DFT results

Compound & Space group & Case & Theory & Remark & Result \\
\hline
Eu₅Nb₄O₁₅ & P3̄m1 & - & r²SCAN & the magnetic order is undecided & magnetic moment 0.29 μB per atom \\
GaSiTe & R-3m & - & r²SCAN+rVV10 & - & vibrational free energy (50 K) 36 meV/atom; vibrational free energy (100 K) 32 meV/atom; vibrational free energy (200 K) 12 meV/atom; vibrational free energy (298 K) -17 meV/atom; vibrational free energy (600 K) -149 meV/atom; vibrational free energy (1000 K) -383 meV/atom \\
ordered PbS₀.₄Se₀.₄Te₀.₂ & R3m & - & HLE16 & doubtful & electron effective mass 0.24 electron masses \\
AgHf₂In & P4/mmm & - & r²SCAN & - & nearest neighbours (Hf–Ag) 2.98 Å; nearest neighbours (In–In) 3.10 Å \\
Li2InGaSeTe3 & P1 & at 6 GPa & r²SCAN & - & calculated smallest direct gap 0.985 eV \\
CeNCl & R-3m & - & r²SCAN+rVV10 & - & field gradient Vzz (Cl) 1.22 ×10²¹ V/m²; field gradient's asymmetry (Cl) 0.00; quadrupole coupling size (Cl) 2.41 MHz; highest NQR line (Cl) 1.20 MHz \\
PtBrCl3 & Cc & - & HSE & - & calculated least direct gap 2.27 eV; calculated band gap with spin-orbit coupling 2.13 eV; calculated least direct gap with spin-orbit coupling 2.19 eV \\
Ca₂InPt₃Si₄ & P4̄m2 & - & r²SCAN & - & electrons per atom (filled shells, Si 3p) 3.1; band centre from the Fermi level (filled shells, Si 3p) -3.74 eV \\
Au4AlSn5 & C2/m & - & r²SCAN & - & mean Bader charge (Au) -1.08 e; mean Bader charge (Al) 1.86 e; mean Bader charge (Sn) 0.49 e \\
AsIn₆NP₄ & R3 & - & GFN1-xTB (tight binding) & - & lowest optical phonon at the zone centre (negative if imaginary) 41.70 cm⁻¹ \\
K₃O₈Ta & I4̄2m & conduction-band electrons & r²SCAN+SOC & - & highest power factor over relaxation time (300 K) 11 ×10¹⁰ W/(m K² s); highest power factor over relaxation time (600 K) 21 ×10¹⁰ W/(m K² s); highest power factor over relaxation time (900 K) 27 ×10¹⁰ W/(m K² s) \\
Cu2ZnSi4CO12F2 & P-1 & - & r²SCAN+U+rVV10 & - & formation energy -2.37 eV per atom \\
La3Se5 & P63/mcm & - & r²SCAN+rVV10 & - & field gradient Vzz (La) 2.83 ×10²¹ V/m²; field gradient's asymmetry (La) 0.92; quadrupole coupling size (La) 14.1 MHz; highest NQR line (La) 2.75 MHz \\
Al₂CoIr₂PdTi₂ & P4̄m2 & - & r²SCAN & - & plasma frequency 3.52 eV; rms Fermi velocity 3.90 ×10⁵ m/s; resistivity times mean free path 15.7 ×10⁻¹⁶ Ω m²; lowest plasma frequency 3.37 eV; highest plasma frequency 3.80 eV; resistivity times mean free path along best axis 14.4 ×10⁻¹⁶ Ω m² \\
Ba₃ClO₁₀P₃ & Pca2₁ & - & r²SCAN & - & formation energy -2.95 eV per atom \\
Br₆GdSc & C2 & calculated at 300 K & r²SCAN+rVV10 & - & cubic forces at classical thermal displacements percent of harmonic 21; four phonon percent of heat carrying phonons scattering 19; tunnelling percent of conductivity 12 \\
C₈H₈CdN₄S₂ & C2/c & - & r²SCAN+rVV10 & - & elastic constant (C11) 22.9 GPa; elastic constant (C12) 9.8 GPa; elastic constant (C13) 22.7 GPa; elastic constant (C22) 32.2 GPa; elastic constant (C23) 14.9 GPa; elastic constant (C33) 44.7 GPa \\
Ca5MgSe6 & C2/m & - & r²SCAN+rVV10 & - & mean on site force constant (Ca) 85 N/m; mean on site force constant (Mg) 42 N/m; mean on site force constant (Se) 88 N/m \\
ZnInAlTe4 & I-4 & - & r²SCAN+rVV10 & - & hole mass (in the ab plane) 0.50 m_e; hole mass (along c) 0.64 m_e \\
BaPtZn & P6̄m2 & - & r²SCAN & - & elastic constant (C11) 100 GPa; elastic constant (C12) 64.2 GPa; elastic constant (C13) 36.2 GPa; elastic constant (C33) 72.3 GPa; elastic constant (C44) 25.3 GPa \\
Bi₂Sc₆V & P6̄2m & - & r²SCAN & - & states at the Fermi level 0.60 per eV per atom \\
BiLiO₆Sc₂ & R3 & ordered R3 structure with 12% unlike-atom pairs & r²SCAN+D3(BJ) & - & formation energy -2.52 eV per atom \\
Y6As2SbBi3 & P-1 & Ca substituting for Y (next to 3 As and 3 Bi), 1 in 18 & r²SCAN & - & lattice constant a 4.330 Å; lattice constant b 8.727 Å; lattice constant c 9.729 Å; mean distance from the doped site to its 6 nearest neighbours 3.116 Å; change in volume per atom 0.454 % \\
Mn3Fe2Ti(PO4)6 & P1 & - & r²SCAN+U & - & bulk modulus 134 GPa \\
F₄NiSr & Cmcm & - & r²SCAN+U & - & magnetic moment 0.00 μB per atom \\
C₁₀H₁₃Br₂N & Fdd2 & - & r²SCAN+rVV10 & - & quadrupole coupling size (Br) 523 MHz; highest NQR line (Br) 262 MHz \\
1T-Sc2CCl2 & P-3m1 & - & r²SCAN+rVV10 & - & field gradient Vzz (Sc) 0.27 ×10²¹ V/m²; field gradient's asymmetry (Sc) 0.00; quadrupole coupling size (Sc) 1.43 MHz; highest NQR line (Sc) 0.306 MHz; field gradient Vzz (C) 0.055 ×10²¹ V/m²; field gradient's asymmetry (C) 0.00 \\
AgSe₂Tm & P2₁2₁2₁ & - & r²SCAN & signs depend on the cell's orientation & piezoelectric strain coefficient (d14) -0.2 pC/N; piezoelectric strain coefficient (d25) -1.9 pC/N; piezoelectric strain coefficient (d36) -6.0 pC/N \\
CsOPS₂ & Immm & - & r²SCAN+rVV10 & - & shear modulus 6 GPa; Young's modulus 16 GPa \\
Cd₃PbTe₁₂Zn₈ & P1 & - & HSEsol & - & volume 30.6 Å³ per atom \\
BaH₁₂Ir₂Nd₂Te & C2/m & - & r²SCAN & - & formation energy -0.72 eV per atom \\
CuIr₄P₃Y₂ & P4̄m2 & - & r²SCAN & - & elastic constant (C11) 283 GPa; elastic constant (C12) 157 GPa; elastic constant (C13) 158 GPa; elastic constant (C33) 309 GPa; elastic constant (C44) 67.5 GPa; elastic constant (C66) 94.0 GPa \\